Calculated properties

CdInPS in R3m, rhombohedral by r2SCAN+rVV10 -> specific heat (300 K) 0.315 kJ/(kg K)
GaS(0001)/Te4O9(0001) interface by r2SCAN+rVV10 -> work of separation per unit area 0.268 J m⁻², closest atomic contact across the interface 3.29 angstrom, interface dipole barrier -0.00473 eV
NbGaGe in Fdd2, (010) surface by r2SCAN meta-GGA -> WF 3.81 eV
half-Heusler NiSbSc in F-43m, cubic by r2SCAN meta-GGA -> mean Sc on-site force constant 138 N/m, mean Ni on-site force constant 122 N/m, mean Sb on-site force constant 170 N/m
Os3Pu5 in I4/mcm, tetragonal by r2SCAN meta-GGA -> net spin moment 3.16 μB per atom
BiSn2Te3 in Immm by r2SCAN+rVV10 -> modulus of rigidity (G) 13.9 GPa, Young's modulus E 38.0 GPa, Poisson ratio 0.37, theoretical density 7.17 g/cm^3, bulk modulus −V(∂P/∂V) 47.6 GPa, universal anisotropy index A^U 22
Pt6TaW in P-6m2, hexagonal by PET-OMat-S (machine-learned potential) -> B_0 260 GPa
CaMnPtSi2 in I-4m2, tetragonal by PET-OMat-S (machine-learned potential) -> lowest optical-branch frequency at the BZ center (negative for an imaginary mode) 154.5 cm-1
MgCu2(100)/CaO(100) interface by r2SCAN+rVV10 -> closest atomic contact across the interface 2.03 angstrom, interface dipole barrier 1.94 eV
IrO12Rb2U3 in R-3m, rhombohedral by r2SCAN meta-GGA -> E_hull 69 meV per atom, cohesive energy 5.96 eV per atom, theoretical density 6.56 g/cm^3, SOC-corrected formation energy -2.736 eV per atom
PtSSe3Zr in Cm, monoclinic, ultrathin sheet, 2L by LDA+SOC (remark: doubtful) -> CBM depth below vacuum 5.01 eV
As4Co3Mg3O16 in P2_1/c, monoclinic by r2SCAN+U -> E_hull 38 meV per atom, theoretical density 4.24 g/cm^3
NdBO3 (neodymium orthoborate) in Pnma, orthorhombic by r2SCAN meta-GGA (remark: 4f levels left out) -> E_hull 0.0 meV per atom, theoretical density 5.74 g/cm^3
SSc2 in P4/nmm, tetragonal, biaxial ε_∥ = +1.5%, (100) plane by HSE06 hybrid DFT -> lowest optical-branch frequency at the BZ center (negative for an imaginary mode) 114.0 cm-1
Fe5V in P4/mmm, tetragonal, neutral Vac(Fe), Wyckoff 1d, x = 0.5, y = 0.5, z = 0.5, iron-rich growth conditions by r2SCAN meta-GGA -> formation energy without structural relaxation 2.67 eV, change in total magnetic moment -1.3 Bohr magnetons
Ba3In4Sn4 (001) in Immm, orthorhombic, outermost layer Sn, subsurface 2 In by r2SCAN meta-GGA -> change in distance of the outermost Sn atoms from the slab midplane on relaxation 0.01 angstrom
o'-phosphorus pentoxide in Pnma, orthorhombic, at T = 600 K by r2SCAN+rVV10 -> cubic force at classical thermal amplitudes (% of harmonic) 18, Γ_4ph as a percentage of Γ_total for heat-carrying phonons 22, tunnelling contribution as a percentage of thermal conductivity 15
Co2CuSc6 in Immm, orthorhombic by r2SCAN meta-GGA -> maximum sphere-projected spin moment 0.62 Bohr magnetons
CoLa2NiO5 in P-1, triclinic by GGA-PBEsol (remark: doubtful) -> formation energy -2.27 eV per atom
SeSnTe2Y4 in P2/m, monoclinic by r2SCAN+rVV10 -> yttrium 4d density of states at the Fermi energy per eV per yttrium atom 0.60, tin 5s density of states at the Fermi energy per eV per tin atom 0.004, tin 5p density of states at the Fermi energy per eV per tin atom 0.12, tellurium 5s density of states at the Fermi energy per eV per tellurium atom 0.004, tellurium 5p density of states at the Fermi energy per eV per tellurium atom 0.078, selenium 4p density of states at the Fermi energy per eV per selenium atom 0.046
AgAlCdTe3 in Cm, monoclinic, at T = 300 K by r2SCAN+rVV10 -> phonon frequency at which cumulative κ_lat reaches 50% of the total 21 cm-1, phonon frequency at which cumulative κ_lat reaches 90% of the total 79 cm-1
Cl6InPaRb in P-31c, trigonal by r2SCAN+rVV10 -> theoretical energy gap 1.27 eV
HfRu(100) contact to Sr3SiO(010) by r2SCAN+rVV10 with HSE06 band edges (remark: this method failed a lab check: a barrier's change between two metals on one substrate) -> n-type Schottky barrier height 0.767 eV, p-type Schottky barrier height -0.0839 eV
IrI3 (iridium(III) iodide) in R-3, rhombohedral by r2SCAN+rVV10 -> average electron effective mass 2.00 mₑ